{"formula": "amorphous Ta56Ti44 oxide", "xc": "r2SCAN with HSE06's shift", "remark": "a learned potential made the glass", "computed Tauc gap [eV]": 4.272, "refractive index at 633 nm": 2.222}
{"formula": "BiNiPtO₆", "sg": "P4₂nm, #102", "xc": "r2SCAN+U", "computed least direct gap [eV]": 0.28, "computed band gap with spin-orbit coupling [eV]": 0.06}
{"formula": "AgMnSnS₄", "sg": "Imma, #74", "xc": "DFT (r2SCAN)", "mean phonon frequency [cm-1]": 195, "Debye temperature of the mean phonon frequency [K]": 375, "widest phonon gap [cm-1]": 0, "zero point energy [meV/atom]": 36.3, "isochoric specific heat at 298 K [J/(g K)]": 0.390}
{"formula": "Ca₂CoTaO₆", "sg": "P2₁/m, #11", "xc": "hybrid DFT (HSE06)", "sizes of the largest moments within atomic spheres (Co) [μB]": 3.08}
{"formula": "C₂₁H₁₅BrO", "sg": "Cc, #9", "xc": "r2SCAN+rVV10", "energy above hull [meV/atom]": 193, "cohesive energy [eV/atom]": 5.31, "density [g/cm³]": 1.59}
{"formula": "Ba2Si3O8", "sg": "P21/c", "case": "Al on Si's site, site 4e at 0.47 0.68 0.31", "xc": "r2SCAN with HSE06 band edges", "emission width at 300 K (electron capture at charge 0) [eV]": 0.73}
{"formula": "CsH₂I", "sg": "Pmmn, #59", "xc": "HSE06+D3", "lowest optical phonon at the zone centre (negative if imaginary) [cm⁻¹]": -172.8}
{"formula": "La₅Sb₄S", "sg": "I4/m, #87", "xc": "DFT (r2SCAN)", "shear modulus [GPa]": 34, "Young's modulus [GPa]": 86}
{"formula": "BAl₂P₂Sb", "sg": "P3m1, #156", "xc": "hybrid DFT (HSE06)", "computed band gap [eV]": 1.39}
{"formula": "potassium tetrafluorocobaltate(II)", "sg": "C2/m, #12", "xc": "hybrid DFT (HSE06)", "sizes of the largest moments within atomic spheres (Co) [μB]": 2.64}
{"formula": "Mg₂AsH", "sg": "R3̄m, #166", "xc": "SCAN", "density of states within about 0.2 eV of the Fermi level [states/eV per atom]": 0.057}
{"formula": "Zn₀.₆₅In₀.₂₂W₀.₀₇Si₀.₀₆Ox glass", "xc": "r2SCAN with HSE06's shift", "remark": "a learned potential made the glass", "refractive index at 633 nm": 2.043}